orthorhombic Zr3NiO (Cmcm), T = 600 K by DFT-r2SCAN (remark: metallic, and in good metals electrons carry most of the heat; by r2SCAN, their part is 11 W/(m K) at 300 K; the lattice part leaves out scattering by electrons, so may be too high) -> lattice thermal conductivity κL of an individual 100 nm crystallite along the a axis 3.5 W/m-K, κL ∥ b (within one 100 nm grain) 2.2 W/m-K, grain-interior phonon thermal conductivity parallel to c at 100 nm grain size 2.8 W/m-K
(31-1)-oriented monoclinic Ag2ZnGeTeS3 surface (Cm) by r²SCAN+rVV10 -> surface energy per unit area 0.55 J/m^2
triclinic NbS2Br2 (P-1), T = 600 K by r²SCAN+rVV10 -> wavenumber below which vibrational modes carry 50% of the heat current 43 1/cm, wavenumber below which vibrational modes carry 90% of the heat current 96 1/cm
orthorhombic perovskite SmScO3 by BLYP -> isotropic modulus of rigidity 78.6 GPa, Young's modulus of a randomly oriented polycrystal 201 GPa, isotropic Poisson ratio ν 0.280, elastic modulus C11 281 GPa, elastic modulus C12 106 GPa, elastic modulus C13 108 GPa
orthorhombic Cs2CdP2O7 (Pnma) by DFT-r2SCAN -> electronic contribution to the dielectric constant 2.48, ionic contribution to the dielectric constant 4.00, optical index n 1.57, linear birefringence 0.024, below-gap reflectance 0.050, high-frequency polarizability α∞ 17.9 Å³ per formula unit
pyrochlore La2Sn2O7 by DFT-r2SCAN -> highest infrared-active longitudinal optical mode frequency 649 1/cm
triclinic Ni3Mo2O8(SeO3) (P-1) by r²SCAN+U -> stiffness coefficient c44 47.1 GPa, stiffness coefficient c55 54.0 GPa, stiffness coefficient c66 49.8 GPa, stiffness coefficient c14 5.7 GPa, stiffness coefficient c15 7.7 GPa, stiffness coefficient c16 -1.8 GPa
tetragonal Ti4ZrN4 (I4/m) by DFT-PBEsol -> compression modulus 246 GPa
Ag2CdSnSe2S2 (C2) by r²SCAN+rVV10 and r²SCAN (remark: signs depend on the cell's orientation) -> piezoelectric constant e34 -0.22 C m⁻², piezoelectric constant e36 -0.21 C m⁻²
trigonal CaLa2Te3 (P-3m1) by r²SCAN+rVV10 -> energy width ΔE of the hyperbolic window 0.42 eV, mean imaginary dielectric constant ε₂ due to interband transitions at wavelengths of 800 to 2500 nm 11
Si-I by GW (G0W0@r²SCAN) -> computed energy band gap 1.33 eV; vs experiment: band gap = 1.11 eV (diamond, 298 K)
La3SeS2 (P-3m1) by r²SCAN+rVV10 (remark: metallic, and in good metals electrons carry most of the heat) -> r²SCAN Wiedemann-Franz electronic thermal conductivity κel at 300 K 29 W/m-K, Pugh's ductility index (B/G) 2.09, longitudinal sound velocity vL 4.80 km/s, transverse speed of sound 2.59 km/s, mean sound speed 2.89 km/s, Debye temperature θD 290 K, theoretical minimum κL 0.63 W/m-K
orthorhombic CuPtO2 (Pmna), temperature: 300 by Boltzmann equation in PET-OMat, on a structure that the potential relaxed and DFT didn't -> mean ratio of phonon linewidth to phonon frequency at 300 K from the Boltzmann equation with MLIP force constants 1.02 %, MLIP-BTE fraction of phonon thermal conductivity arising from intermode tunneling at 300 K 0.50 %, MLIP-BTE ratio of four-phonon to total scattering for heat-conducting modes at T = 300 K 12.9 %, phonon mean free path at 50% cumulative lattice thermal conductivity at 300 K (BTE, machine-learning potential) 106.5 nm
rhombohedral NaBa3TaO6 (R-3c), Ti_Ta center, under the most favorable growth conditions for the defect by r²SCAN with HSE06 band edges -> defect formation energy at mid-gap -0.39 eV
orthorhombic SrSc2S4 (Pnma) by DFT-r2SCAN -> slope of ω(P) for the highest-energy phonon 4.5 cm-1/GPa, Grüneisen parameter γi of the highest-wavenumber mode 0.91, lowest mode Grüneisen constant from 50 cm-1 upwards 0.2, volumetric elastic modulus 75 GPa
monoclinic Na2U2O7 (C2/m) by r²SCAN shifted to the HSE06 gap + spin-orbit coupling -> n (E ∥ b, λ = 589 nm) 1.99, refractive index at 589 nm in a direction 38° from the a axis 2.01, refractive index at 589 nm at 17° to the c axis 2.03